Simulation summary

With MACE-MPA-0 (machine-learned potential), we obtain for Ba$_2$Pb$_2$P$_2$O [I4/mmm, #139] a cell volume V (14 atoms) of 398.1 Å³.
With r2SCAN meta-GGA, we obtain for MgFe$_2$O$_3$ [C2/m, #12] (remark: not the ground state) a cell volume V (12 atoms) of 116.1 Å³ and a volume per atom of 9.678 Å³.
Calculations on Rb$_2$Sn$_2$O$_5$ [P4/mmm, #123] with optB88-vdW yield a cell volume V (Z = 1) of 154.1 Å³.
With PET-MAD-S 1.6 (machine-learned potential), we obtain for Mg2Cd4SeTe5 [P3m1] a unit cell volume (Z = 1) of 402.7 Å³ and a volume per atom of 33.56 Å³.
Calculations on Nb2MoWSe8 [Pmm2] with BEEF-vdW yield a volume of the conventional unit cell (12 atoms) of 272.6 Å³.
Calculations on HfGeSi$_2$O$_8$ [Immm, #71] with r2SCAN meta-GGA yield a cell volume V of 225.1 Å³ and a number of formula units Z of 2.
Calculations on Cs$_2$LiSbBr$_6$ [Fm-3m, #225] with HSE06 hybrid DFT yield a unit cell volume (40 atoms) of 1388 Å³ and a volume per atom of 34.70 Å³.
With HSE06 hybrid DFT, we obtain for SrNi$_2$Ge$_2$ [I4/mmm, #139] a unit cell volume of 179.8 Å³ and a number of formula units Z of 2.
Calculations on Ca$_2$AgBiS$_4$ [P2/m, #10] with r2SCAN meta-GGA yield a volume of the unit cell of 183.6 Å³, a number of atoms in the cell of 8 and a volume per atom of 22.95 Å³.
Calculations on HfTi3N [Amm2] with r2SCAN+rVV10+SOC yield a unit-cell volume of 154.8 Å³ and a number of atoms in the cell of 10.
With PET-OMat-S (machine-learned potential), we obtain for GaAlBi$_2$ [P-4m2, #115] a unit-cell volume of 135.1 Å³ and a number of formula units Z of 1.
With BEEF-vdW, we obtain for CrS [P6$_3$/mmc, #194] (remark: not the ground state) a unit-cell volume of 65.56 Å³ and a number of formula units Z of 2.
With r2SCAN meta-GGA, we obtain for NaCuFe$_2$S$_4$ [I-4, #82] a unit cell volume (Z = 2) of 321.1 Å³.
Calculations on MnS [I-4m2, #119] with DFT (PBE) yield a unit cell volume of 82.32 Å³, a number of atoms in the cell of 4 and a volume per atom of 20.58 Å³.
With r2SCAN+rVV10, we obtain for LaGaSb$_2$ [C222$_1$, #20] a unit cell volume of 441.6 Å³ and a number of atoms in the cell of 16.
With r2SCAN meta-GGA, we obtain for Rb2Sn2SbBi [P3m1] a cell volume V (Z = 1) of 241.2 Å³.
Calculations on CsBaTa$_2$S$_6$ [Cm, #8] with r2SCAN meta-GGA yield a conventional cell volume of 1022 Å³, a number of atoms in the cell of 40 and a volume per atom of 25.56 Å³.
With LAK, we obtain for CdHg$_2$ [P6/mmm, #191] a unit cell volume (3 atoms) of 111.8 Å³.
Calculations on LaCeBe$_{26}$ [F432, #209] with r2SCAN meta-GGA yield a cell volume (112 atoms) of 1111 Å³.
With r2SCANh, we obtain for Na$_2$Pb$_3$S$_4$ [C2/c, #15] a unit cell volume of 1194 Å³ and a number of formula units Z of 4.
Calculations on ZnThTeO$_6$ [P312, #149] with r2SCAN meta-GGA yield a cell volume V of 118.5 Å³ and a number of atoms in the cell of 9.
Calculations on Cs$_2$LiMnO$_4$ [Cmc2$_1$, #36] with r2SCAN+U yield a unit-cell volume of 593.3 Å³, a number of formula units Z of 4 and a volume per atom of 18.54 Å³.
Calculations on Ag$_3$Br$_4$ [R-3m, #166] with r2SCAN+rVV10 yield a unit cell volume (hexagonal axes, Z = 3) of 525.4 Å³.
Calculations on TaW$_3$S$_4$Se$_4$ [P3m1, #156] with GFN1-xTB (tight binding) yield a unit cell volume (Z = 1) of 213.8 Å³ and a volume per atom of 17.82 Å³.
With SevenNet-l3i5+D3(BJ) (machine-learned potential), we obtain for KAlF$_4$ [I-4m2, #119] a unit cell volume (12 atoms) of 187.1 Å³.
Calculations on Bi$_4$AsTe$_4$Br [C2/m, #12] with PBE+D3(BJ) yield a cell volume (Z = 2) of 637.4 Å³.
With r2SCAN meta-GGA, we obtain for Sr$_2$MgAu$_3$Ga$_4$ [P-4m2, #115] a unit cell volume of 216.8 Å³, a number of atoms in the cell of 10 and a volume per atom of 21.68 Å³.
Calculations on Ta$_4$SiB [P4/mcc, #124] with r2SCAN meta-GGA yield a cell volume V (Z = 2) of 177.2 Å³.
Calculations on α-Li$_2$O with MACE-MPA-0 (machine-learned potential) yield a conventional cell volume (12 atoms) of 101.4 Å³ and a volume per atom of 8.449 Å³.
With r2SCAN meta-GGA, we obtain for BeSO$_4$ [I-4, #82] a unit cell volume (12 atoms) of 139.6 Å³.
With DFT (PBEsol), we obtain for MgSe$_2$ [R-3m, #166] a unit cell volume (hexagonal axes) of 220.6 Å³ and a number of atoms in the cell of 9.
With SevenNet-l3i5 (machine-learned potential), we obtain for NbN [P6$_3$mc, #186] a unit cell volume (4 atoms) of 53.76 Å³.